Simulation summary

At the r²SCAN+rVV10 level, In₃PS₃ (Pmn2₁, orthorhombic) shows a Cv (T = 50 K) of 56.0 J/(mol K), a Cv (T = 100 K) of 97.3 J/(mol K), a Cv (T = 200 K) of 142.8 J/(mol K), a Cv (T = 298 K) of 158.9 J/(mol K), a Cv (T = 600 K) of 170.1 J/(mol K) and a Cv (T = 1000 K) of 172.9 J/(mol K). At the DFT-r2SCAN level, δ-Y2S3 (P21/m) shows a Cv (T = 50 K) of 27.0 J/(mol K), a Cv (T = 100 K) of 68.5 J/(mol K), a Cv (T = 200 K) of 104.0 J/(mol K), a Cv (T = 298 K) of 114.5 J/(mol K), a Cv (T = 600 K) of 122.0 J/(mol K) and a Cv (T = 1000 K) of 124.0 J/(mol K). At the r²SCAN+rVV10 level, Cd₂P₂Se₆ (R3̄, rhombohedral) shows a Cv (T = 50 K) of 96 J/(mol K), a Cv (T = 100 K) of 163 J/(mol K), a Cv (T = 200 K) of 212 J/(mol K), a Cv (T = 298 K) of 229 J/(mol K), a Cv (T = 600 K) of 244 J/(mol K) and a Cv (T = 1000 K) of 247 J/(mol K). According to r²SCAN+rVV10, cesium cadmium bromide (Cs₃CdBr₅) (I4/mcm, tetragonal) has a Cv (T = 50 K) of 157.5 J/(mol K), a Cv (T = 100 K) of 198.9 J/(mol K), a Cv (T = 200 K) of 216.9 J/(mol K), a Cv (T = 298 K) of 221.4 J/(mol K), a Cv (T = 600 K) of 223.2 J/(mol K) and a Cv (T = 1000 K) of 224.1 J/(mol K). At the DFT-r2SCAN level, cubic HfO₇V₂ (Pa3̄, cubic) shows a Cv (T = 50 K) of 40 J/(mol K), a Cv (T = 100 K) of 90 J/(mol K), a Cv (T = 200 K) of 152 J/(mol K), a Cv (T = 298 K) of 184 J/(mol K), a Cv (T = 600 K) of 225 J/(mol K) and a Cv (T = 1000 K) of 240 J/(mol K). At the r²SCAN+rVV10 level, indium iodide (InI) (Cmcm, orthorhombic) shows a Cv (T = 50 K) of 39.8 J/(mol K), a Cv (T = 100 K) of 47.0 J/(mol K), a Cv (T = 200 K) of 49.2 J/(mol K), a Cv (T = 298 K) of 49.6 J/(mol K), a Cv (T = 600 K) of 49.8 J/(mol K) and a Cv (T = 1000 K) of 49.8 J/(mol K). In the lab, it shows a heat capacity of 12.394 cal/(mol K) (298 K). According to DFT-r2SCAN, La₂N₂Se (C2/c, monoclinic) has a Cv (T = 50 K) of 32.5 J/(mol K), a Cv (T = 100 K) of 66.5 J/(mol K), a Cv (T = 200 K) of 95.0 J/(mol K), a Cv (T = 298 K) of 106.5 J/(mol K), a Cv (T = 600 K) of 118.5 J/(mol K) and a Cv (T = 1000 K) of 122.0 J/(mol K). According to r²SCAN+U, bismuth magnesium manganese oxide (Bi₂MgMnO₆) (R3, rhombohedral) has a Cv (T = 50 K) of 38 J/(mol K), a Cv (T = 100 K) of 83 J/(mol K), a Cv (T = 200 K) of 159 J/(mol K), a Cv (T = 298 K) of 197 J/(mol K), a Cv (T = 600 K) of 234 J/(mol K) and a Cv (T = 1000 K) of 244 J/(mol K). According to DFT-r2SCAN, strontium iridium oxide (Sr₂IrO₄) (I4₁/acd, tetragonal) has a Cv (T = 50 K) of 33.6 J/(mol K), a Cv (T = 100 K) of 77.0 J/(mol K), a Cv (T = 200 K) of 124.6 J/(mol K), a Cv (T = 298 K) of 146.3 J/(mol K), a Cv (T = 600 K) of 165.9 J/(mol K) and a Cv (T = 1000 K) of 171.5 J/(mol K). At the DFT-r2SCAN level, B₃GdLi₆O₉ (P2₁/c, monoclinic) shows a Cv (T = 50 K) of 32 J/(mol K), a Cv (T = 100 K) of 110 J/(mol K), a Cv (T = 200 K) of 236 J/(mol K), a Cv (T = 298 K) of 310 J/(mol K), a Cv (T = 600 K) of 408 J/(mol K) and a Cv (T = 1000 K) of 446 J/(mol K). According to DFT-r2SCAN, europium copper arsenide (EuCuAs) (P6₃/mmc, hexagonal) has a Cv (T = 50 K) of 31.5 J/(mol K), a Cv (T = 100 K) of 56.1 J/(mol K), a Cv (T = 200 K) of 69.0 J/(mol K), a Cv (T = 298 K) of 72.0 J/(mol K), a Cv (T = 600 K) of 74.1 J/(mol K) and a Cv (T = 1000 K) of 74.7 J/(mol K). According to DFT-r2SCAN, trirutile F₆GeLi₂ has a Cv (T = 50 K) of 21.6 J/(mol K), a Cv (T = 100 K) of 68.4 J/(mol K), a Cv (T = 200 K) of 142.2 J/(mol K), a Cv (T = 298 K) of 177.3 J/(mol K), a Cv (T = 600 K) of 210.6 J/(mol K) and a Cv (T = 1000 K) of 219.6 J/(mol K). According to DFT-r2SCAN, Ca3Ni7B2 (R-3m) has a Cv (T = 50 K) of 47 J/(mol K), a Cv (T = 100 K) of 145 J/(mol K), a Cv (T = 200 K) of 229 J/(mol K), a Cv (T = 298 K) of 262 J/(mol K), a Cv (T = 600 K) of 288 J/(mol K) and a Cv (T = 1000 K) of 295 J/(mol K). According to DFT-r2SCAN, titanium platinum aluminum antimonide (Ti₂Pt₂AlSb) (I4̄2d, tetragonal) has a Cv (T = 50 K) of 33.6 J/(mol K), a Cv (T = 100 K) of 82.8 J/(mol K), a Cv (T = 200 K) of 124.8 J/(mol K), a Cv (T = 298 K) of 137.4 J/(mol K), a Cv (T = 600 K) of 146.4 J/(mol K) and a Cv (T = 1000 K) of 148.8 J/(mol K). According to DFT-r2SCAN, CaAg2S2 (P-3m1) has a Cv (T = 50 K) of 48.0 J/(mol K), a Cv (T = 100 K) of 85.5 J/(mol K), a Cv (T = 200 K) of 111.5 J/(mol K), a Cv (T = 298 K) of 118.5 J/(mol K), a Cv (T = 600 K) of 123.0 J/(mol K) and a Cv (T = 1000 K) of 124.0 J/(mol K). At the DFT-r2SCAN level, lanthanum palladium oxide (La₅Pd₂O₁₂) (C2/m, monoclinic) shows a Cv (T = 50 K) of 66 J/(mol K), a Cv (T = 100 K) of 173 J/(mol K), a Cv (T = 200 K) of 321 J/(mol K), a Cv (T = 298 K) of 390 J/(mol K), a Cv (T = 600 K) of 450 J/(mol K) and a Cv (T = 1000 K) of 466 J/(mol K). According to r²SCAN+U, indium gallium chromium fluoride (InGaCrF₆) (C2, monoclinic) has a Cv (T = 50 K) of 58.5 J/(mol K), a Cv (T = 100 K) of 107.1 J/(mol K), a Cv (T = 200 K) of 167.4 J/(mol K), a Cv (T = 298 K) of 193.5 J/(mol K), a Cv (T = 600 K) of 216.0 J/(mol K) and a Cv (T = 1000 K) of 221.4 J/(mol K). According to r²SCAN+rVV10, barium silver phosphide (Ba₂AgP) (R3̄m, rhombohedral) has a Cv (T = 50 K) of 58.4 J/(mol K), a Cv (T = 100 K) of 82.4 J/(mol K), a Cv (T = 200 K) of 94.4 J/(mol K), a Cv (T = 298 K) of 97.2 J/(mol K), a Cv (T = 600 K) of 99.2 J/(mol K) and a Cv (T = 1000 K) of 99.6 J/(mol K). According to DFT-r2SCAN, VBe12 (I4/mmm) has a Cv (T = 50 K) of 3 J/(mol K), a Cv (T = 100 K) of 31 J/(mol K), a Cv (T = 200 K) of 129 J/(mol K), a Cv (T = 298 K) of 202 J/(mol K), a Cv (T = 600 K) of 285 J/(mol K) and a Cv (T = 1000 K) of 309 J/(mol K). At the DFT-r2SCAN level, BSi₂Ti₆ (P6̄2m, hexagonal) shows a Cv (T = 50 K) of 14.4 J/(mol K), a Cv (T = 100 K) of 76.5 J/(mol K), a Cv (T = 200 K) of 158.4 J/(mol K), a Cv (T = 298 K) of 189.9 J/(mol K), a Cv (T = 600 K) of 215.1 J/(mol K) and a Cv (T = 1000 K) of 220.5 J/(mol K). At the DFT-r2SCAN level, InO₆RbSe₂ (Pnma, orthorhombic) shows a Cv (T = 50 K) of 58 J/(mol K), a Cv (T = 100 K) of 108 J/(mol K), a Cv (T = 200 K) of 164 J/(mol K), a Cv (T = 298 K) of 195 J/(mol K), a Cv (T = 600 K) of 231 J/(mol K) and a Cv (T = 1000 K) of 242 J/(mol K). At the r²SCAN+rVV10 level, GeS (P3m1, trigonal) shows a Cv (T = 50 K) of 15.6 J/(mol K), a Cv (T = 100 K) of 28.8 J/(mol K), a Cv (T = 200 K) of 41.6 J/(mol K), a Cv (T = 298 K) of 45.8 J/(mol K), a Cv (T = 600 K) of 48.8 J/(mol K) and a Cv (T = 1000 K) of 49.4 J/(mol K). Experiment gives GeS (Pnma) a heat capacity of 47.4 J/(mol K) (298 K). According to DFT-r2SCAN, cobalt germanide (CoGe₂) (Cmce, orthorhombic) has a Cv (T = 50 K) of 15.6 J/(mol K), a Cv (T = 100 K) of 43.8 J/(mol K), a Cv (T = 200 K) of 64.5 J/(mol K), a Cv (T = 298 K) of 69.9 J/(mol K), a Cv (T = 600 K) of 73.5 J/(mol K) and a Cv (T = 1000 K) of 74.4 J/(mol K). At the r²SCAN+rVV10 level, Hf2ZrS6 (C2/m) shows a Cv (T = 50 K) of 48.6 J/(mol K), a Cv (T = 100 K) of 110.7 J/(mol K), a Cv (T = 200 K) of 180.0 J/(mol K), a Cv (T = 298 K) of 202.5 J/(mol K), a Cv (T = 600 K) of 218.7 J/(mol K) and a Cv (T = 1000 K) of 222.3 J/(mol K).